## tetragonal Ho5GaS4 (space group I4/m)
r²SCAN results
formation energy: -2.00 eV per atom

## triclinic iron(III) metaphosphate (space group P-1)
r2SCAN+U results
formation energy: -2.24 eV per atom